DFT results

- Rb₂NbCl₄F₂ (C2/m): r2SCAN+rVV10 2p orbital population per F atom (occupied states) 5.5, occupied F 2p band centre relative to the VBM -6.02 eV
- BaZnGa₃ (I4̄m2): r²SCAN 4p orbital population per Ga atom (occupied states) 2.6, barycentre of the filled part of the Ga 4p band referenced to the Fermi energy -2.81 eV
- In₂Sn₃Cl₈ (C2/m): r2SCAN+rVV10 5s orbital population per In atom (occupied states) 1.9, occupied In 5s band centre relative to the VBM -2.37 eV, 5p orbital population per In atom (occupied states) 0.7, 5s orbital population per Sn atom (occupied states) 1.9, occupied Sn 5s band centre relative to the VBM -5.06 eV, 5p orbital population per Sn atom (occupied states) 1.4
- CsPbPO₄ (Pnma): r²SCAN 3p orbital population per P atom (occupied states) 1.0, occupied P 3p band centre relative to the VBM -4.61 eV, 2p orbital population per O atom (occupied states) 5.0, occupied O 2p band centre relative to the VBM -2.40 eV
- K₅Np₃O₁₂ (P6̄2m): r2SCAN+U 2p orbital population per O atom (occupied states) 4.6, barycentre of the filled part of the O 2p band referenced to the Fermi energy -2.49 eV
- MnCoCuZn (F4̄3m): r²SCAN 3d orbital population per Mn atom (occupied states) 5.8, barycentre of the filled part of the Mn 3d band referenced to the Fermi energy -2.58 eV, 3d orbital population per Co atom (occupied states) 7.9, barycentre of the filled part of the Co 3d band referenced to the Fermi energy -2.05 eV, 3d orbital population per Cu atom (occupied states) 9.7, barycentre of the filled part of the Cu 3d band referenced to the Fermi energy -3.51 eV
- Ti₂Pt₃Al (Cmmm): r²SCAN 3d orbital population per Ti atom (occupied states) 2.9, barycentre of the filled part of the Ti 3d band referenced to the Fermi energy -2.47 eV, 5d orbital population per Pt atom (occupied states) 8.9, barycentre of the filled part of the Pt 5d band referenced to the Fermi energy -4.50 eV, 3p orbital population per Al atom (occupied states) 2.4, barycentre of the filled part of the Al 3p band referenced to the Fermi energy -4.95 eV
- CaZr₂Pd₃ (P4/mmm): r²SCAN 4d orbital population per Zr atom (occupied states) 2.9, barycentre of the filled part of the Zr 4d band referenced to the Fermi energy -2.65 eV, 4d orbital population per Pd atom (occupied states) 9.3, barycentre of the filled part of the Pd 4d band referenced to the Fermi energy -3.67 eV
- LuOs₂Al₁₀ (Cmcm): r²SCAN 5d orbital population per Lu atom (occupied states) 2.3, barycentre of the filled part of the Lu 5d band referenced to the Fermi energy -2.72 eV, 4f orbital population per Lu atom (occupied states) 14, barycentre of the filled part of the Lu 4f band referenced to the Fermi energy -5.15 eV, 5d orbital population per Os atom (occupied states) 7.4, barycentre of the filled part of the Os 5d band referenced to the Fermi energy -2.99 eV
- Ca₂ZnSn (Fm3̄m): r²SCAN 3d orbital population per Zn atom (occupied states) 10, barycentre of the filled part of the Zn 3d band referenced to the Fermi energy -7.62 eV, 5s orbital population per Sn atom (occupied states) 1.7, barycentre of the filled part of the Sn 5s band referenced to the Fermi energy -7.43 eV, 5p orbital population per Sn atom (occupied states) 4.3, barycentre of the filled part of the Sn 5p band referenced to the Fermi energy -1.95 eV
- Y₃Pt₂AuIn₃ (P6̄2m): r²SCAN 4d orbital population per Y atom (occupied states) 2.0, barycentre of the filled part of the Y 4d band referenced to the Fermi energy -2.50 eV, 5d orbital population per Pt atom (occupied states) 9.0, barycentre of the filled part of the Pt 5d band referenced to the Fermi energy -3.30 eV, 5d orbital population per Au atom (occupied states) 9.5, barycentre of the filled part of the Au 5d band referenced to the Fermi energy -5.25 eV
- La₂ZnGa₁₀ (I4/mmm): r²SCAN 5d orbital population per La atom (occupied states) 2.0, barycentre of the filled part of the La 5d band referenced to the Fermi energy -3.03 eV, 4f orbital population per La atom (occupied states) 0.2, barycentre of the filled part of the La 4f band referenced to the Fermi energy -1.45 eV, 3d orbital population per Zn atom (occupied states) 9.9, barycentre of the filled part of the Zn 3d band referenced to the Fermi energy -8.24 eV
- Co₃Al₂Si₃ (P1̄): r²SCAN 3d orbital population per Co atom (occupied states) 8.1, barycentre of the filled part of the Co 3d band referenced to the Fermi energy -2.68 eV, 3p orbital population per Al atom (occupied states) 2.2, barycentre of the filled part of the Al 3p band referenced to the Fermi energy -5.41 eV, 3p orbital population per Si atom (occupied states) 2.9, barycentre of the filled part of the Si 3p band referenced to the Fermi energy -5.28 eV
- LaIr2Ga3 (Cmcm): r²SCAN 5d orbital population per La atom (occupied states) 2.1, barycentre of the filled part of the La 5d band referenced to the Fermi energy -2.64 eV, 4f orbital population per La atom (occupied states) 0.2, barycentre of the filled part of the La 4f band referenced to the Fermi energy -1.81 eV, 5d orbital population per Ir atom (occupied states) 8.0, barycentre of the filled part of the Ir 5d band referenced to the Fermi energy -2.97 eV
- Ag₈ZnGa₆ (R3̄): r²SCAN 4d orbital population per Ag atom (occupied states) 9.8, barycentre of the filled part of the Ag 4d band referenced to the Fermi energy -5.18 eV, 3d orbital population per Zn atom (occupied states) 10, barycentre of the filled part of the Zn 3d band referenced to the Fermi energy -7.54 eV, 4s orbital population per Ga atom (occupied states) 1.3, barycentre of the filled part of the Ga 4s band referenced to the Fermi energy -6.33 eV
- inverse perovskite Lu₃InN: r²SCAN 5p orbital population per In atom (occupied states) 2.5, barycentre of the filled part of the In 5p band referenced to the Fermi energy -2.34 eV, 2p orbital population per N atom (occupied states) 4.1, barycentre of the filled part of the N 2p band referenced to the Fermi energy -4.68 eV